HSE06+BSE predicts that AuF<sub>6</sub>GaNa<sub>2</sub> (C2/m) (ε<sub>biax</sub> = -1% in the (100) plane) has an exciton binding energy (lowest direct state) of 3.119 eV.
r2SCAN+rVV10 gives Ga<sub>3</sub>In<sub>2</sub>P<sub>4</sub>Sb (R3m) (remark: doubtful: it includes the strain energy of another functional's geometry) a formation enthalpy of -0.32 eV atom⁻¹.
PBEsol+SOC gives PrPd3S4 (Pm-3n) a N(E) within ~0.4 eV of E<sub>F</sub> of 0.843 states/eV per atom, a maximum local spin moment of 1.823 μB and a max. abs. orbital moment on a single atom of 1.254 μB.
r2SCAN+rVV10 gives amorphous Si62P23Zn15 oxide (remark: a learned potential made the glass) a material density of 2.596 g/cm3, an elastic modulus (E) of 60.2 GPa, a cation coordination number (mean) of 4.00, an average bond distance of 1.651 angstrom and an energy of formation ΔE<sub>f</sub> of -2.65 eV atom⁻¹.
r2SCAN predicts that the (001) face of HfVW (Imma) has a surface energy of 2.66 J m⁻².
r2SCAN predicts that BPPd<sub>6</sub> (R-3) (remark: metallic, and in good metals electrons carry most of the heat) has a B/G ratio of 4.92, a longitudinal sound velocity of 4.57 km s⁻¹, a transverse elastic wave velocity v<sub>t</sub> of 1.83 km s⁻¹, a mean sound velocity v<sub>m</sub> of 2.07 km s⁻¹, a Debye characteristic temperature of 253 K and a minimum lattice thermal conductivity κ<sub>min</sub> of 0.77 W m⁻¹ K⁻¹.
r2SCAN+D3(BJ) predicts that 1T-tin(IV) selenide (external pressure of 2 GPa) (remark: without LO-TO splitting) has a highest optical phonon frequency at Γ of 254 cm⁻¹.
r2SCAN+U gives manganic sulfate (P2<sub>1</sub>/c) an electron mass 10° off the ab-plane normal of 11 m0, an electron mass parallel to the b-axis of 12 m0 and an effective mass m<sub>n</sub>* for electrons 10° away from the a axis of 34 m0.